Mg5Hf3 (space group P4/mmm)
functional: r2SCAN+rVV10
unit cell volume: 177.7 Å³
number of formula units Z: 1

NaRuS3 (space group R-3)
functional: MACE-MPA-0 (machine-learned potential)
volume of the unit cell (hexagonal axes, 30 atoms): 673.2 Å³